tetragonal LaUO2I2 in P4mm, #99 by r2SCAN+rVV10 → layer spacing in the crystal 9.15 Å, shortest contact between layers 4.21 Å
rhombohedral Bi3P in R3m, #160 by r2SCAN+rVV10 → layer spacing in the crystal 7.65 Å, shortest contact between layers 3.55 Å
orthorhombic In2VBr5 in Fmm2, #42 by r2SCAN+U+rVV10 → layer spacing in the crystal 4.91 Å, shortest contact between layers 3.40 Å